Within r2SCAN+rVV10, FrTiTe2 (C2/c) is found to have a unit cell volume of 671.5 Å³, a number of atoms in the cell of 16 and a volume per atom of 41.97 Å³.
Ga2Al2Sb3As (Pmm2) was studied in DFT-r2SCAN, where its cell volume V equals 220.0 Å³ and its number of formula units Z equals 1.
Within DFT-r2SCAN, Mg2In2O5 (P6_3/mmc) is found to have a conventional cell volume (Z = 2) of 233.1 Å³.
TaNb2W3 (P4/mmm) was studied in DFT-r2SCAN, where its cell volume V equals 100.8 Å³ and its number of atoms in the cell equals 6.
NiCu (Pm-3m) was studied in revTPSS, where its unit-cell volume (Z = 1) equals 21.50 Å³ and its volume per atom equals 10.75 Å³.
Ag2ClI (P3m1) was studied in PET-MAD-S 1.6 (machine-learned potential), where its conventional cell volume (4 atoms) equals 124.2 Å³.
Within r2SCAN+rVV10, ThSnTe (P4/nmm) is found to have a unit cell volume (6 atoms) of 177.2 Å³ and a volume per atom of 29.54 Å³.
Ba3NAs (P6_3/mmc) was studied in DFT-PBEsol, where its volume of the conventional unit cell equals 291.4 Å³ and its number of atoms in the cell equals 10.
Within PET-OMat-S (machine-learned potential), MgTaHg6 (P-6m2) is found to have a volume of the unit cell of 172.5 Å³ and a number of formula units Z of 1.
Sc4GeTe4 (C2/m) was studied in r2SCAN+rVV10, where its conventional cell volume (Z = 2) equals 477.5 Å³.
Within MS-B86bl, Y2Pd4SnSi3 (Amm2) is found to have a cell volume V of 363.8 Å³, a number of formula units Z of 2 and a volume per atom of 18.19 Å³.
Within Stillinger-Weber (force field), wurtzite CdTe is found to have a volume of the unit cell (4 atoms) of 135.9 Å³.
Within DFT-PBEsol, RaAlSiH (P3m1) is found to have a unit cell volume (Z = 1) of 86.69 Å³.
MnFe5Al6 (C2/m) was studied in DFT-r2SCAN, where its volume of the unit cell equals 303.6 Å³ and its number of formula units Z equals 2.
K2CdGeSe4 (I-42m) was studied in r2SCANh, where its conventional cell volume (16 atoms) equals 443.8 Å³.
wurtzite LaN (P63mc) was studied in r2SCAN+rVV10, where its conventional cell volume (Z = 2) equals 86.60 Å³ and its volume per atom equals 21.65 Å³.
CuZnTe2 (P3m1) was studied in SevenNet-0 (machine-learned potential), where its unit cell volume equals 111.1 Å³ and its number of atoms in the cell equals 4.
NiNb2N4 (P4_122) was studied in DFT-r2SCAN, where its volume of the conventional unit cell equals 330.1 Å³ and its number of formula units Z equals 4.
LiSbTe2 (R-3m) was studied in rSCAN, where its conventional cell volume (hexagonal axes) equals 345.0 Å³ and its number of formula units Z equals 3.
In2AlGaSe6 (P1) was studied in PET-OMat-S (machine-learned potential), where its conventional cell volume equals 288.0 Å³, its number of formula units Z equals 1 and its volume per atom equals 28.80 Å³.
α-GeSe (Pnma) was studied in DFT (LDA), where its volume of the unit cell (Z = 4) equals 174.0 Å³.
Within DFT-r2SCAN, Sr2Fe3PoO6 (P4_2/mmc) is found to have a volume of the conventional unit cell of 952.3 Å³ and a number of atoms in the cell of 48.
Mn5O8 (C2/m) was studied in PBE+U, where its cell volume V (26 atoms) equals 288.6 Å³ and its volume per atom equals 11.10 Å³.
AlMo5 (Cmmm) was studied in vdW-DF3-opt2, where its volume of the conventional unit cell (Z = 2) equals 184.3 Å³ and its volume per atom equals 15.35 Å³.